DFT results

Within GGA-PBEsol, Ti2C in No. 164 is found to have a conventional cell volume (Z = 1) of 38.86 Å³ and a volume per atom of 12.95 Å³.
Within r2SCAN+rVV10, Ag2SnTe3 in No. 36 is found to have a conventional cell volume of 791.3 Å³, a number of atoms in the cell of 24 and a volume per atom of 32.97 Å³.